Calculated properties

HfF2 (space group I4/mmm) / DFT (LDA) / unit cell volume 69.70 Å³ / number of formula units Z 2